Within r²SCAN+U, F7 Mn1 Sc1 in P2₁ is found to have a single-crystal elastic constant C44 of 46.5 GPa, a single-crystal elastic constant C55 of 17.7 GPa, a single-crystal elastic constant C66 of 91.5 GPa, a single-crystal elastic constant C15 of 8.6 GPa, a single-crystal elastic constant C25 of 1.8 GPa and a single-crystal elastic constant C35 of 11.6 GPa.
Within r2SCAN meta-GGA, Ca2 Rh3 Sb1 in R3̄m is found to have an imaginary part of the interband dielectric function at 3 eV of 7.7 and an imaginary part of the interband dielectric function at 5 eV of 7.9.
Within r²SCAN+U+rVV10, Cl8 Co2 Rb1 Sb1 in R3̄ is found to have an electron effective mass m* of 12.00 m0.
Within HSE06 hybrid DFT, a substitutionally disordered alloy of ZnSn(As₀.₂₅P₀.₇₅)₂ in I4̄2d is found to have a calculated fundamental gap including spin–orbit effects of 1.43 eV and a calculated Eg bowing factor of 0.11 eV.
Within r2SCAN meta-GGA, Au1 Ce1 Ge1 H1 in P4/nmm is found to have a formation energy from the elements of -0.68 eV per atom.
Within r²SCAN+rVV10, Pb(111) on NaTaO3(001) (orthorhombic perovskite structure) (remark: this method failed a lab check: a work of adhesion's change between two substrates) is found to have a reversible work per unit area to separate the interface into two free surfaces of 0.390 J/m2, a min(W_sep, 2γ_metal) of 0.391 J/m2 and a Young's contact angle of 99.2 deg.
Au1 Ir4 Ni1 in P4/mmm was studied in HSE06 hybrid DFT, where its average volume per atom equals 14.0 Å³/atom.
TiCrIrAl in F-43m was studied in r2SCAN meta-GGA, where its formation energy from the elements equals -0.69 eV per atom.
Within r2SCAN meta-GGA, Cr1 Mn3 Ta2 in R3̄m is found to have a logarithmic derivative of the magnetic moment with respect to volume of 2.84 and a B of 161 GPa.
Cr1 Mn3 O24 P6 Sn2 in P1 was studied in r²SCAN+U, where its absolute value of the spin moment μS at the Cr site (SOC included) equals 2.38 Bohr magnetons.
Within r2SCAN meta-GGA, Ag1 Ga1 Mg1 Se3 in Cm is found to have a formation energy from the elements of -0.82 eV per atom.
A two-dimensional crystal of Ge2 Se1 Te1 in P2₁/m (1L) was studied in optPBE-vdW, where its calculated direct gap Eg,dir equals 0.722 eV.